Calculated properties

- tetragonal Mg₅Pd₄Ni in P4/mmm, tetragonal: MACE-MPA-0 (machine-learned potential) (remark: doubtful: it relaxed to a cell whose proportions differ from the given one's by over 8%) compression modulus 87 GPa
- ilmenite NiTiO3 in R-3: r2SCAN+D3 formation enthalpy -2.5 eV/atom [experiment: formation enthalpy = -1202.4 kJ/mol, or -2.4924 eV/atom (298 K)]
- cubic TiMnCoGa in F4̄3m, cubic, under biaxial strain of -2.4% in the (001) plane: DFT-PBEsol net spin moment 0.2 μB/atom
- tetragonal Ca₈AuAs₅ in I4̄, tetragonal: r2SCAN shifted to the HSE06 gap+SOC calculated blueshift of the absorption onset from the bandgap 0.23 eV, threshold energy for direct absorption of 10 per micrometer 1.71 eV, 589 nm absorption coefficient due to k-conserving transitions 24 per μm, ideal solar cell efficiency for a 0.5 μm thick absorber with direct absorption only 26.0 %
- monoclinic K₃TmSc₂S₆ in C2/m, monoclinic: DFT-r2SCAN number of electrons in occupied 3p states per K atom 6.0, occupied K 3p band centre relative to the VBM -13.12 eV, number of electrons in occupied 5d states per Tm atom 1.8, number of electrons in occupied 3d states per Sc atom 1.5, number of electrons in occupied 3p states per S atom 5.0, occupied S 3p band centre relative to the VBM -1.73 eV
- CaVO2 in R-3m, bands: r2scan, kelvin: 600: r2SCAN+DMFT on the frontier bands at 600 K, paramagnetic band gap in the paramagnetic state (frontier-band DMFT) 3.8 eV, paramagnetic-state persistent on-site moment (one Cartesian component) from dynamical mean-field theory on the frontier bands 3 μ_B
- orthorhombic ordered Nb₀.₅Ta₀.₅B in Pmc2₁, orthorhombic: PBEsol+DMFT largest lasting magnetic moment of any d shell in the paramagnetic regime 0.000 μ_B, largest instantaneous d-shell magnetic moment 1.677 μ_B, m*/m_band 1.036
- cubic Au₄BiSb₃ in Pm3̄m, cubic: DFT-r2SCAN density of states at the Fermi energy including spin-orbit interaction 0.50 per eV per atom
- BeIn2SiN4 in I-42m: DFT-r2SCAN volume per atom 12 A^3/atom
- Zr2SbSe6 in C2/m: r2SCAN+rVV10 EFG tensor eigenvalue Vzz for Zr -1.59 ×10²¹ V/m², zirconium electric field gradient (EFG) asymmetry parameter 0.25, absolute value of eQV_zz/h at the zirconium nucleus 6.76 MHz, highest nuclear quadrupole resonance frequency of zirconium 2.00 MHz, EFG tensor eigenvalue Vzz for Sb 5.35 ×10²¹ V/m², antimony electric field gradient (EFG) asymmetry parameter 0.12
- monoclinic ScPd₆Sn₂ in C2/m, monoclinic: DFT-r2SCAN (remark: metallic, and in good metals electrons carry most of the heat) bulk-to-shear modulus ratio 3.64, longitudinal wave speed cL 4.44 km s⁻¹, transverse sound velocity 1.99 km s⁻¹, Debye-averaged speed of sound 2.25 km s⁻¹, ΘD 263 K, κL,min 0.72 W m⁻¹ K⁻¹
- tetragonal BaAu₂O₄ in I4₁/a, tetragonal, C-for-O substitution (CO), in equilibrium with the host's decomposition products: r2SCAN with HSE06 band edges (remark: further charges may be stable) E_form at the VBM (q = 0) 7.22 eV, E_form at the VBM (q = -1) 9.44 eV, E_form at the VBM (q = -2) 12.15 eV